First-principles data

At the DFT-r2SCAN level, Y2NbFeSi2 [P-4m2] shows a cell volume V (Z = 1) of 118.0 Å³ and a volume per atom of 19.67 Å³.

According to SevenNet-l3i5 (machine-learned potential), RuPt₂NiAl₄ [Cmmm] has a unit-cell volume (Z = 2) of 220.8 Å³.

At the DFT-r2SCAN level, PbZn₄Te₅ [P3m1] shows a unit cell volume (Z = 1) of 301.8 Å³.

According to DFT-PBEsol, ordered In₀.₁₂₅Al₀.₈₇₅As₀.₈₇₅Sb₀.₁₂₅ [Cm] has a unit cell volume of 775.2 Å³ and a number of atoms in the cell of 32.

At the DFT-r2SCAN level, CdMgSSe [P3m1] shows a unit cell volume of 102.8 Å³ and a number of formula units Z of 1.

According to DFT (LDA), tetragonal rutile SnO₂ has a cell volume (6 atoms) of 70.34 Å³ and a volume per atom of 11.72 Å³.

At the PET-OMat-S (machine-learned potential) level, Pt₂Ti₃Si₄ [P3m1] shows a volume of the unit cell of 149.9 Å³ and a number of formula units Z of 1.

At the DFT-r2SCAN level, TiIn₃ [I4/mmm] shows a unit cell volume of 168.1 Å³ and a number of formula units Z of 2.

At the r2SCAN+rVV10 level, (NH₄)₂PtBr₆ [Fm3̄m] shows a cell volume V of 1082 Å³ and a number of formula units Z of 4.

According to r2SCAN+rVV10, BaPb₂S₃ [Immm] has a unit cell volume of 339.7 Å³ and a number of formula units Z of 2.

At the DFT-r2SCAN level, YZn₂Si [Amm2] shows a conventional cell volume of 286.2 Å³, a number of formula units Z of 4 and a volume per atom of 17.89 Å³.

At the DFT-r2SCAN level, Sr₂SnO₄ [Fddd] shows a unit cell volume of 988.9 Å³ and a number of atoms in the cell of 56.

According to r2SCAN+SOC, Sr₂IrN₂ [I4/mmm] has a conventional cell volume of 190.7 Å³ and a number of atoms in the cell of 10.

At the HSE06+D3 level, KYbSiS₄ [P2₁] shows a unit cell volume of 318.6 Å³ and a number of atoms in the cell of 14.

According to DFT-r2SCAN, Rb6O2ClBr [Cmmm] has a volume of the unit cell (20 atoms) of 639.9 Å³.

At the r2SCAN+SOC level, BaIn₂Te₃Se [C2] shows a conventional cell volume of 518.7 Å³ and a number of atoms in the cell of 14.

At the DFT-PBE level, Ti₃Co₂NiSi₃ [Amm2] shows a unit cell volume of 234.9 Å³, a number of formula units Z of 2 and a volume per atom of 13.05 Å³.

At the DFT-r2SCAN level, Sc₄ZrRh [C2/m] shows a unit cell volume of 260.3 Å³ and a number of atoms in the cell of 12.

At the r2SCAN+rVV10 level, CsYSe2 [P63/mmc] shows a volume of the conventional unit cell (Z = 2) of 255.1 Å³.

According to DFT-PBEsol, Sc₃Hf₂TaCo₆ [Cmmm] has a cell volume of 355.3 Å³ and a number of atoms in the cell of 24.

According to DFT-r2SCAN, Li₆MnSe₄ [P6₃mc] has a unit cell volume (Z = 2) of 420.9 Å³.

According to DFT-PBEsol, rutile (TiO₂) has a unit-cell volume of 62.03 Å³ and a number of formula units Z of 2.

At the rVV10 level, ordered GeS₀.₅Se₁.₅ [Pmn2₁] shows a cell volume (12 atoms) of 272.5 Å³.

According to DFT-r2SCAN, ordered In₀.₅Al₀.₅Se₀.₇₅S₀.₂₅ [Cm] has a cell volume of 456.2 Å³ and a number of atoms in the cell of 16.

At the DFT-PBE level, wurtzite InP shows a cell volume of 105.1 Å³, a number of atoms in the cell of 4 and a volume per atom of 26.28 Å³.

At the DFT-r2SCAN level, HfFeAl [Amm2] shows a cell volume of 375.8 Å³ and a number of formula units Z of 8.

According to DFT-PBEsol, Pd [Fm-3m] has a cell volume V of 58.34 Å³, a number of atoms in the cell of 4 and a volume per atom of 14.59 Å³.

At the DFT-PBEsol level, La2MnTiO6 [Fm-3m] shows a conventional cell volume of 452.0 Å³ and a number of atoms in the cell of 40.

According to r2SCAN+U, MnSc₂AlO₆ [P6̄m2] has a volume of the unit cell of 107.3 Å³ and a number of atoms in the cell of 10.

According to PET-OMAD-S+D3(BJ) (machine-learned potential), YScAlN₃ [P3m1] has a unit cell volume (6 atoms) of 65.65 Å³.

According to r2SCAN+U, La11V4O26 [P-1] has a cell volume of 657.2 Å³, a number of atoms in the cell of 41 and a volume per atom of 16.03 Å³.

According to SCAN, full-Heusler Li2NaSb [Fm-3m] has a unit cell volume of 313.0 Å³ and a number of formula units Z of 4.